At the HSEsol level, MnTe2S6 in C2/m (remark: other calculations of this phase find no net moment) shows a magnetic moment of 3.00 μB per formula unit.
At the r2SCAN meta-GGA level, calcium metaborate(I) shows a magnetic moment of 0.00 μB per formula unit.
According to r2SCAN meta-GGA, potassium hexafluororhodate(IV) (K2RhF6) in P-3m1 has a magnetic moment of 0.00 μB per formula unit.
At the optB86b-vdW level, boron trisulfide (B2S3) in R-3 shows a magnetic moment of 0.00 μB per formula unit.
At the MN15-L level, NbIrTiAl in F-43m (remark: not the ground state) shows a magnetic moment of 2.99 μB per formula unit.
At the r²SCAN+U level, Ni2KO4 in R-3m shows a magnetic moment of 0.00 μB per formula unit.
At the r2SCAN meta-GGA level, Ni4Cu3Co in P4/mmm (remark: another spin order may be lower) shows a magnetic moment of 3.68 μB per formula unit.
According to r2SCAN meta-GGA, NbScO2 in P21/m has a magnetic moment of 0.00 μB per formula unit.
According to r²SCAN+rVV10, CsAgTe in P-6m2 has a magnetic moment of 0.00 μB per formula unit.
At the HSE06 hybrid DFT level, ZnIrMnTi in F-43m shows a magnetic moment of 4.0 μB per formula unit.
According to r2SCAN meta-GGA, Ba2CuScO4 in P4/mmm has a magnetic moment of 0.00 μB per formula unit.
At the r2SCAN meta-GGA level, AlMnSi2 in P21/c shows a magnetic moment of 0.00 μB per formula unit.
At the HSE06+D3 level, Bi4Te3S3 in R3m shows a magnetic moment of 0.00 μB per formula unit.
According to r2SCAN meta-GGA, ScSr4O5 in C2/m (remark: the magnetic order is undecided) has a magnetic moment of 0.35 μB per formula unit.
At the r2SCAN meta-GGA level, Pt5Ni6Fe in Immm shows a magnetic moment of 10.09 μB per formula unit.
According to r²SCAN+U+rVV10, Li7Fe2O2Cl8 in R-3m has a magnetic moment of 0.00 μB per formula unit.